1. K3Hg(NO2)4(NO3) (Pnma): r²SCAN hull distance 107 meV per atom, atomisation energy per atom 3.67 eV per atom, calculated density 3.13 g cm⁻³, formation energy per atom including spin-orbit coupling -0.754 eV per atom
2. HfAl2 intermetallic (Fd-3m, #227): r²SCAN shear modulus of elasticity 107 GPa, Young modulus 250 GPa, Poisson ratio 0.17, calculated density 7.52 g cm⁻³, bulk modulus B 128 GPa, universal anisotropy index A^U 0.03 [expt.: HfAl2 (P63/mmc): density = 7.532 g/cm³ (X-ray)]
3. Tl2CuNiF6 (P4/mmm): r²SCAN+U largest on-site spin moment (sphere-integrated) 1.74 μB
4. Sr10O(AsO4)6 (P-6): r²SCAN atomic volume 15.9 A^3/atom
5. AgCrZrS4 (silver chromium zirconium sulfide) (P2/m, #10): r²SCAN shifted to the HSE06 gap long-wavelength index of refraction 3.02, electronic contribution to the dielectric constant 9.12, n at 589 nm 3.71, birefringence Δn at long wavelengths 0.218, birefringence at a wavelength of 589 nm 0.429, direct optical absorption onset E_onset at 1 μm⁻¹ 1.50 eV
6. LaIO5 (C2/c, #15): r²SCAN shifted to the HSE06 gap direct optical absorption onset E_onset at 1 μm⁻¹ 4.08 eV, calculated absorption onset relative to the band gap 1.05 eV, direct optical absorption onset E_onset at 10 μm⁻¹ 4.74 eV, α_direct at λ = 589 nm 0.00 per μm, limiting efficiency of a 0.5-micrometre-thick solar cell based on the direct absorption spectrum 0.1 %
7. ZrGe2 (010) contact to orthorhombic BaTiO3 (010): r²SCAN+rVV10 with HSE06 band edges (remark: this method failed a lab check: a barrier's change between two metals on one substrate) n-SBH 0.174 eV, p-SBH 3.34 eV
8. FeNiAs (Pm): r²SCAN logarithmic volume derivative of the magnetic moment 0.76, bulk modulus B 139 GPa
9. Sc2ZrGaC (scandium zirconium gallium carbide) (P4/mmm, #123): PET-OMat-S (machine-learned potential) lowest zone-center optical phonon frequency (negative if imaginary) 129.9 cm-1
10. corundum-type In2O3 (R-3c), +4.5% shear strain between [1-100] and [11-20]: GGA-PBEsol CBM effective mass 0.15 m_0 [expt.: unstrained In2O3 (cubic, Ia-3): electron mass = 0.3 m_e]
11. SrCa2Au4 intermetallic (Immm, #71): r²SCAN interband imaginary permittivity ε″ at 3 eV 6.1, interband imaginary permittivity ε″ at 5 eV 4.5
12. melt-quenched amorphous O0.6667Sn0.3333, Mo_{Sn}, averaged over sites: HSE (remark: this method missed its lab check; a learned potential made the glass) unrelaxed charge transition level from E_VBM, +1 → +2 in the +1 geometry 1.02 eV, vertical trap depth below the conduction band edge for q = +1 → +2 1.29 eV, unrelaxed charge transition level from E_VBM, 0 → +1 in the 0 geometry 1.71 eV, vertical trap depth below the conduction band edge for q = 0 → +1 0.58 eV